DFT results

crystal  space group  theory  g(E_F) [per eV per atom]
Sn7Pd12Y2  P-3, no. 147  r2SCAN  0.32